Computed values

With r2SCAN, we obtain for TiIrSi in Pnma a density of 10.27 g/cm³, a cohesive energy of 6.56 eV/atom and a states at Fermi level of 0.75 per eV per atom.
Calculations on cesium gallium hydride (CsGaH<sub>4</sub>) in Imm2, #44 with r2SCAN, static, by perturbation theory yield a powder-averaged static d of 0.72 pm/V and a largest static d for like polarisations of 1.25 pm/V.
Calculations on Li3MnFe4O8 in P1 with r2SCAN yield a formation energy of -1.82 eV per atom.
Calculations on D1a MoNi<sub>4</sub> with r2SCAN, from the Fermi surface yield a mean plasma frequency of 3.24 eV.
Calculations on YHfSbO6 in P312 with HSE06 yield a calculated least direct gap of 5.21 eV.
Calculations on MgZn2-type EuMg<sub>2</sub> with PBE yield a magnetic moment of 0.00 μB per atom.
Calculations on BN in F-43m, #216 (under uniaxial strain of -1.2% in the [110] direction) with non-SCC DFTB (tight binding) yield a hole mass (harmonic mean over directions) of 0.634 m_e, an energy relative to the unstrained cell of 1.966 meV/atom and a uniaxial stress, positive in tension of -8.436 GPa.
Calculations on tantalum niobium oxide (TaNbO<sub>5</sub>) in P-1, #2 with PBE (remark: doubtful: it includes the strain energy of another functional's geometry) yield a formation energy of -2.76 eV per atom.